Computed values

Task: estimate the DFT-r2SCAN result for CaY$_4$Si$_3$O$_{13}$ in No. 173.
Answer: theoretical E$_g$ (nonpolar reference) 4.44 eV